DFT results

- C$_{12}$H$_{18}$ClNO$_2$ (P2$_1$): r2SCAN+rVV10 shifted to the HSE06 gap refractive index at long wavelengths 1.66, electronic permittivity 2.74, refractive index at 589 nm 1.68, birefringence at long wavelengths 0.131, birefringence at 589 nm 0.145, Abbe number 35
- ScPSe$_4$ (P$\bar{1}$): r2SCAN+rVV10 shifted to the HSE06 gap refractive index at long wavelengths 2.68, electronic permittivity 7.20, refractive index at 589 nm 3.02, birefringence at long wavelengths 0.321, birefringence at 589 nm 0.504, onset of direct absorption at 1 per μm 1.94 eV
- KTl2VSe4 (I-42m): r2SCAN+rVV10 shifted to the HSE06 gap refractive index at long wavelengths 2.78, electronic permittivity 7.72, refractive index at 589 nm 3.36, birefringence at long wavelengths 0.362, birefringence at 589 nm 0.705, onset of direct absorption at 1 per μm 2.22 eV
- Y$_3$CmV$_4$O$_{16}$ (C222): r2SCAN shifted to the HSE06 gap refractive index at long wavelengths 2.01, electronic permittivity 4.05, refractive index at 589 nm 2.06, birefringence at long wavelengths 0.154, birefringence at 589 nm 0.166, Abbe number 31
- C$_{10}$H$_{16}$N$_6$NiO$_6$ (P2$_1$/c): r2SCAN+rVV10 shifted to the HSE06 gap refractive index at long wavelengths 1.69, electronic permittivity 2.87, refractive index at 589 nm 1.73, birefringence at long wavelengths 0.342, birefringence at 589 nm 0.380, Abbe number 24
- LiMnPaSe$_4$ (Imma): r2SCAN+rVV10 shifted to the HSE06 gap refractive index at long wavelengths 2.65, electronic permittivity 7.04, refractive index at 589 nm 3.28, birefringence at long wavelengths 0.161, birefringence at 589 nm 0.312, onset of direct absorption at 1 per μm 1.96 eV
- Zn$_4$MnS$_5$ (P3m1): r2SCAN shifted to the HSE06 gap refractive index at long wavelengths 2.27, electronic permittivity 5.17, refractive index at 589 nm 2.37, birefringence at long wavelengths 0.026, birefringence at 589 nm 0.035, Abbe number 19
- thallium cobaltinitrite (Fm$\bar{3}$): r2SCAN+U shifted to the HSE06 gap refractive index at long wavelengths 2.02, electronic permittivity 4.10, refractive index at 589 nm 2.14, Abbe number 10, onset of direct absorption at 1 per μm 3.08 eV, theoretical onset above band gap 0.17 eV
- MgP$_4$O$_6$Cl$_{10}$ (P$\bar{1}$): r2SCAN+rVV10 shifted to the HSE06 gap refractive index at long wavelengths 1.64, electronic permittivity 2.69, refractive index at 589 nm 1.66, birefringence at long wavelengths 0.031, birefringence at 589 nm 0.033, Abbe number 52
- NaPbO(AsO$_4$) (C2/c): r2SCAN shifted to the HSE06 gap refractive index at long wavelengths 1.91, electronic permittivity 3.65, refractive index at 589 nm 1.97, birefringence at long wavelengths 0.112, birefringence at 589 nm 0.119, Abbe number 18
- C13H21NaO4 (P1): r2SCAN+rVV10 shifted to the HSE06 gap refractive index at long wavelengths 1.62, electronic permittivity 2.62, refractive index at 589 nm 1.64, birefringence at long wavelengths 0.117, birefringence at 589 nm 0.135, Abbe number 34
- CuHgPuO$_5$ (C2/c): r2SCAN shifted to the HSE06 gap refractive index at long wavelengths 2.33, electronic permittivity 5.45, refractive index at 589 nm 2.60, birefringence at long wavelengths 0.280, birefringence at 589 nm 0.383, onset of direct absorption at 1 per μm 2.40 eV